As<sub>2</sub>SSe<sub>2</sub> (C2/m, monoclinic), 2 GPa by rev-vdW-DF2 (remark: doubtful) -> strong-absorption edge at α = 10 × 10⁴ cm⁻¹ 1.065 eV, imaginary part of the refractive index at 589 nm 3.243